Calculated properties

## Na2 Nb1 O11 Si4 in I4/m
r2SCAN results
remark: the magnetic order is undecided
total spin moment: 0.00 μB/formula unit

## Na3 O8 Rb1 S2 in P-3m1
r²SCAN+rVV10 results
total spin moment: 0.00 μB/formula unit

## bismuth chromium iodide (BiCrI6) in C2
optB88-vdW+U results
total spin moment: 3.00 μB/formula unit

## Ge1 Ni6 Si1 in P4/mmm
r2SCAN results
total spin moment: 0.00 μB/formula unit